DFT results

According to r2SCAN, Ti3Fe8In (space group R3m) has a Fe–Fe nearest-neighbor distance of 2.41 Å, a minimum titanium–iron bond distance d_min of 2.81 Å and a minimum iron–indium bond distance d_min of 2.85 Å.
At the r2SCAN level, Nb6NiRu (space group I4/mmm) shows a minimum niobium–nickel bond distance d_min of 2.76 Å, a minimum niobium–ruthenium bond distance d_min of 2.76 Å and a Nb–Nb nearest-neighbor distance of 2.81 Å.
According to r2SCAN, Sc3AsSe2 (space group C2/m) has a minimum scandium–arsenic bond distance d_min of 2.66 Å and a minimum scandium–selenium bond distance d_min of 2.72 Å.
According to r2SCAN+U, Tl3Mg2CoF9 (space group P-3m1) has a minimum magnesium–fluorine bond distance d_min of 2.03 Å, a minimum cobalt–fluorine bond distance d_min of 2.08 Å and a minimum thallium–fluorine bond distance d_min of 2.88 Å.
At the r2SCAN level, Hf2Ti4Ga3N3 (space group C2/c) shows a minimum titanium–nitrogen bond distance d_min of 2.08 Å, a minimum hafnium–nitrogen bond distance d_min of 2.22 Å and a minimum titanium–gallium bond distance d_min of 2.75 Å.
According to r2SCAN, Sc2Nb3Si4 (space group P21/c) has a Si–Si nearest-neighbor distance of 2.42 Å, a minimum niobium–silicon bond distance d_min of 2.56 Å and a minimum scandium–silicon bond distance d_min of 2.73 Å.
At the r2SCAN level, ZrVIr (space group Amm2) shows a minimum vanadium–iridium bond distance d_min of 2.54 Å, a V–V nearest-neighbor distance of 2.59 Å, a minimum zirconium–iridium bond distance d_min of 2.92 Å and a minimum zirconium–vanadium bond distance d_min of 2.98 Å.
According to r2SCAN+U, BiZnFeO5 (space group P21/c) has a minimum iron–oxygen bond distance d_min of 1.92 Å, a minimum zinc–oxygen bond distance d_min of 1.94 Å and a minimum bismuth–oxygen bond distance d_min of 2.08 Å.
According to r2SCAN, Y2Au3Zn4Al (space group P-4m2) has a minimum gold–zinc bond distance d_min of 2.52 Å, a minimum zinc–aluminum bond distance d_min of 2.58 Å and a minimum yttrium–zinc bond distance d_min of 3.09 Å.
According to r2SCAN+rVV10, Tl2RaS2 (space group R-3m) has a minimum thallium–sulfur bond distance d_min of 3.00 Å and a minimum radium–sulfur bond distance d_min of 3.22 Å.
According to r2SCAN+rVV10, MgMnSb2S4Br2 (space group C2/m) has a minimum antimony–sulfur bond distance d_min of 2.49 Å, a minimum manganese–sulfur bond distance d_min of 2.50 Å, a minimum magnesium–sulfur bond distance d_min of 2.62 Å and a minimum magnesium–bromine bond distance d_min of 2.64 Å.
At the r2SCAN level, YTiSi3 (space group P63/mmc) shows a Si–Si nearest-neighbor distance of 2.38 Å, a minimum titanium–silicon bond distance d_min of 2.55 Å and a minimum yttrium–silicon bond distance d_min of 3.04 Å.